CoPd2Pt2 (I4/mmm, #139); DFT (r2SCAN); Co spin moment magnitude (with SOC) 2.25 μ_B; Pd spin moment magnitude (with SOC) 0.22 μ_B; Pt spin moment magnitude (with SOC) 0.35 μ_B; net spin moment μS from a spin-orbit calculation 3.23 μB per formula unit
Co6NiPt5 (Immm, #71); DFT (r2SCAN); ΔEf -0.11 eV atom⁻¹
KNaTiF6 (P312, #149); DFT (r2SCAN); electric field gradient Vzz at K -0.42 ×10²¹ V/m²; EFG asymmetry parameter η at the K site 0.00; size of the K NMR quadrupolar coupling CQ 0.610 MHz; highest NQR transition frequency for K 0.305 MHz; electric field gradient Vzz at Na 0.69 ×10²¹ V/m²; EFG asymmetry parameter η at the Na site 0.00
LaPdGa (C2/m, #12); hybrid DFT (HSE06); computed E_gap 0.00 eV
ordered Cu4Se0.5S2.5 (F-43m, #216); DFT (r2SCAN); absorption cross section per unit volume of a small sphere in water from 400 to 700 nm 10 μm²/μm³; absorption cross section per unit volume of a small sphere in water from 700 to 1350 nm 26 μm²/μm³
HfNb2Pd5Pt4 (I4/mmm, #139); DFT (r2SCAN); EFG asymmetry parameter η at the Hf site 0.00; electric field gradient Vzz at Nb -3.75 ×10²¹ V/m²; EFG asymmetry parameter η at the Nb site 0.00
Ta3NbMn8 (P3m1); DFT (r2SCAN); occupation n_5d per Ta atom 4.1; occupied Ta 5d band centre relative to EF -2.17 eV; occupation n_4d per Nb atom 4.4; occupied Nb 4d band centre relative to EF -2.09 eV; occupation n_3d per Mn atom 5.7; occupied Mn 3d band centre relative to EF -2.82 eV
RbMg(CO3)F (P-62m, #189); DFT (r2SCAN) (remark: signs depend on the cell's orientation); piezoelectric strain constant d11 1.2 pC/N
SrAu2Ga (R-3m, #166); HISS; lowest zone-center optical phonon frequency (negative if imaginary) 64.80 1/cm
RbTlScInO4 (P2/m, #10); hybrid DFT (HSE06); ΔEf -1.92 eV atom⁻¹
Mn3Cr3Se8 (R-3m, #166); hybrid DFT (HSE06); computed E_gap 0.00 eV
MgNiO2 (I4_1/amd, #141), at 300 K; r²SCAN+U; median heat-carrier MFP 410 nm; thermal-conductivity-weighted median phonon group velocity 4.7 km/s; median τph (heat carriers) 89 ps
CuPtRhS4 (Imma, #74); r²SCAN with spin–orbit coupling (remark: The undoped crystal's own electrons and holes change the coefficient by 10 μV/K or more up to 10¹⁹ per cm³ at 600 K and up to 10²⁰ at 900 K, and the second set's often at heavier doping and lower temperature too. Those values, of which some even have their sign reversed, hang on the gap, and on giving electrons and holes the same relaxation time. r2SCAN usually makes a gap too narrow. HSE06 gives these bands a gap of 1.32 eV); S (undoped, τ ∝ 1/DOS, 600 K) -580 μV K⁻¹; S (undoped, τ ∝ 1/DOS, 900 K) -396 μV K⁻¹
KIn2I3 (I4/mmm, #139); r²SCAN+rVV10; energy above the convex hull 44 meV/atom; energy of cohesion 2.63 eV atom⁻¹; density 4.33 g/cm³; formation energy with SOC -0.852 eV atom⁻¹
GeSi10C (P3m1); DFT (r2SCAN); lowest zone-center optical phonon frequency (negative if imaginary) 69.84 1/cm
CaMg2As2 (P-3m1, #164), Ca self-interstitial (Ca_i), in the growth that favours it most; r²SCAN with HSE06 band edges (remark: further charges may be stable); formation energy in the +2 charge state with the Fermi level at the valence band maximum -0.47 eV; formation energy in the +1 charge state with the Fermi level at the valence band maximum 1.33 eV; formation energy in the 0 charge state with the Fermi level at the valence band maximum 3.21 eV
barium dititanate (C2, #5), (0 0 1) face, top layer half a layer of Ba, then O, from the bulk band edges; DFT (r2SCAN); E_vac − E_VBM 4.63 eV
TiPdSi (Pnma, #62), In at the Si position (InSi), 1 in 8; DFT (LDA) (remark: doubtful: it includes the strain energy of another functional's geometry); ΔE_sub 2.23 eV
CrRhZnGa (F-43m); DFT (r2SCAN); Cr local moment 3.21 μ_B; Ga local moment -0.06 μ_B
Y3Fe2Sn4 (P-1, #2); DFT (r2SCAN); occupation n_5p per Sn atom 3.0; occupied Sn 5p band centre relative to EF -2.72 eV
ZnSc4Se2S (P2/m, #10); DFT (r2SCAN); atomic volume 19.7 Å³ per atom
Cs4Ce3AgS8 (R-3m, #166); r²SCAN+rVV10; dNN(Ce–S) 2.76 Å; dNN(Ag–S) 2.88 Å; dNN(Cs–S) 3.42 Å
LaAu4InAl2 (R-3m, #166); DFT (r2SCAN); DOS at the Fermi level (SOC included) 0.30 per eV per atom
SrCuPuSe3 (Cmcm, #63); r²SCAN+rVV10; saturation magnetisation μ_0M_s 0.39 T
HfPtAg (P4/nmm, #129); DFT (r2SCAN) (remark: metallic, and in good metals electrons carry most of the heat); B/G 2.39; longitudinal sound velocity 4.00 km/s; transverse sound velocity 2.08 km/s; average speed of sound 2.32 km/s; T_Debye 264 K; minimum lattice thermal conductivity κ_min 0.66 W m⁻¹ K⁻¹
Gd2Mo3O12 (C2/c); r²SCAN+U+rVV10; density 5.74 g/cm³; energy relative to competing phases -29 meV/atom [experimental value: Gd2Mo3O12 (phase not stated): density = 4.58 g/cm³ (single crystal)]
V2O5 (Fdd2); DFT (r2SCAN); highest LO frequency of the IR-active modes 1105 1/cm
indium(III) selenide (Cc, #9); HSE06 with spin–orbit coupling; S (undoped, τ ∝ 1/DOS, 900 K) -796 μV K⁻¹
Na2Tm2B2TeO10 (P2_1/c, #14); hybrid DFT (HSE06) (remark: 4f levels left out); computed E_gap 5.08 eV
FeIrBr6 (P-31c, #163), at 300 K; r²SCAN+U+rVV10; phonon frequency at 50% of cumulative κ_lat (grain size 100 nm) 40 1/cm; phonon frequency at 90% of cumulative κ_lat (grain size 100 nm) 82 1/cm
Sr2BiRuO6 (P2_1/c, #14); DFT (r2SCAN); largest on-site spin moment (sphere-integrated) 1.61 μ_B; avg. spin splitting (VBM − 1 eV to VBM) 0.026 eV; average spin splitting in the lowest 1 eV of unoccupied states 0.026 eV; energy difference E_non-AM − EAM between the most stable non-altermagnetic and altermagnetic orders -0.9 meV per magnetic atom
Fe4B6O12S (Cm, #8); r²SCAN+U; CB effective mass me* at 16° from the a* direction 33 m_0